First-principles data

According to r²SCANh, CsBrF2 (C2/m) has a unit cell volume of 248.0 Å³ and a number of atoms in the cell of 8.